Computed values

B4 Lu1 Mn1 (Cmmm, #65) by DFT (r2SCAN) -> unit-cell volume (24 atoms) 221.5 Å³
F1 O2 Ta1 (P4/mmm, #123) by r²SCAN+rVV10 -> cell volume V (4 atoms) 60.12 Å³, volume per atom 15.03 Å³
Al1 Ir1 Mn1 Pd1 (I-4m2, #119) by DFT (r2SCAN) -> volume of the unit cell (8 atoms) 112.4 Å³
B1 Rh1 (I41md, #109) by BEEF-vdW -> unit cell volume 83.84 Å³, number of atoms in the cell 8, volume per atom 10.48 Å³
Cr1 F6 Ga1 (P3, #143) by DFT-PBEsol -> unit cell volume 280.7 Å³, number of formula units Z 3
Au1 Ir1 La3 (P-1, #2) by DFT (r2SCAN) -> volume of the unit cell 294.7 Å³, number of atoms in the cell 10
Ca1 P4 Pt2 (I4/mmm, #139) by DFT (r2SCAN) -> unit-cell volume (14 atoms) 263.1 Å³, volume per atom 18.79 Å³
La3 O1 Sn1 (P-1, #2) by r²SCAN+rVV10 -> conventional cell volume 292.8 Å³, number of formula units Z 2
Hg1 Pb1 S2 (P3m1, #156) by DFT-PBE -> unit-cell volume (4 atoms) 125.4 Å³
HfSnGeSiO8 (Imm2) by MACE-MPA-0 (machine-learned potential) -> unit cell volume (24 atoms) 257.4 Å³, volume per atom 10.73 Å³
Al2 C3 N3 Zr8 (P-3m1, #164) by DFT-PBEsol -> unit cell volume 231.3 Å³, number of atoms in the cell 16
B2 Li2 O10 Te1 Y2 (P21/c, #14) by DFT (r2SCAN) -> unit-cell volume (34 atoms) 384.9 Å³